According to WC, LiAg₃In₂Cl₆ (space group C2) (remark: doubtful: it includes the strain energy of another functional's geometry) has an E_mix (ref. Li₂InCl₃ and Ag₂InCl₃, both Immm) of 5.291 meV atom⁻¹.